Sc5Zn2Bi [I4/mcm] by r2SCAN meta-GGA → unscreened plasma energy of the conduction electrons 1.78 eV, minimum unscreened plasma energy over polarizations 1.61 eV, lowest plasmon frequency 14.00 eV, plasmonic quality factor −ε1/ε2 at 633 nm 0.21, solar absorptance of an opaque sample 47 %, visible light transmittance of a 10 nm film 40 %
Hf5Zr [P-62m] by r2SCAN meta-GGA → unscreened plasma energy of the conduction electrons 3.94 eV, minimum unscreened plasma energy over polarizations 3.88 eV, lowest plasmon frequency 9.15 eV, solar absorptance of an opaque sample 42 %, visible light transmittance of a 10 nm film 17 %, width of the energy range where the principal components of Re ε differ in sign 0.00 eV
Y4Ru3Rh [P4/mmm] by r2SCAN meta-GGA → unscreened plasma energy of the conduction electrons 6.25 eV, lowest plasmon frequency 11.55 eV, plasmonic quality factor −ε1/ε2 at 633 nm 0.17, solar absorptance of an opaque sample 41 %, visible light transmittance of a 10 nm film 40 %, width of the energy range where the principal components of Re ε differ in sign 0.00 eV
Mg3PdIn2 [Cmmm] by r2SCAN meta-GGA → unscreened plasma energy of the conduction electrons 6.61 eV, minimum unscreened plasma energy over polarizations 6.25 eV, lowest plasmon frequency 11.67 eV, plasmonic quality factor −ε1/ε2 at 633 nm 1.5, solar absorptance of an opaque sample 17 %, visible light transmittance of a 10 nm film 23 %